Calculated properties

According to r²SCAN+rVV10, KAg2NbBr8 [P-1, triclinic] has a principal component of the electric field gradient at the potassium site of -1.68 ×10²¹ V/m², an EFG asymmetry (K) of 0.76, a modulus of the potassium nuclear quadrupole coupling e²Qq/h of 2.44 MHz, a highest zero-field quadrupole resonance frequency of the K nuclei of 1.34 MHz, a principal component of the electric field gradient at the silver site of -6.38 ×10²¹ V/m² and an EFG asymmetry (Ag) of 0.98.
According to HSE06+SOC, Ga2GeS [I-42d, tetragonal] has an intrinsic thermopower at 900 K with a scattering rate proportional to the density of states of -804 μV K⁻¹.